Computed values

| crystal | case | method | remark | result |
|---|---|---|---|---|
| melt-quenched amorphous Si$_{0.4}$N$_{0.4}$O$_{0.2}$ | Pd at the Si position | HSE06 hybrid DFT | this method failed its lab check in oxides; a learned potential made the glass | σ[ε(-1/-2)] over sites, level referenced to the VBM 0.45 eV |
| melt-quenched amorphous O$_{0.6}$Ga$_{0.4}$ | Sn at the Ga position | HSE06 hybrid DFT | this method failed its lab check; a learned potential made the glass; often metastable | σ[ε(+1/0)] over sites, level referenced to the VBM 0.32 eV |
| melt-quenched amorphous O$_{0.6}$Al$_{0.4}$ | electrons trapped by the film itself | HSE06 hybrid DFT | this method failed its lab check; a learned potential made the glass; often metastable | σ[ε(0/-1)] over sites, level referenced to the VBM 0.17 eV |
| melt-quenched amorphous O$_{0.4545}$Hf$_{0.1818}$Si$_{0.1818}$N$_{0.1818}$ | Mn at the Si position | HSE06 hybrid DFT | this method failed its lab check in oxides; a learned potential made the glass | σ[ε(+1/0)] over sites, level referenced to the VBM 0.26 eV; σ[ε(0/-1)] over sites, level referenced to the VBM 0.22 eV; σ[ε(-1/-2)] over sites, level referenced to the VBM 0.13 eV |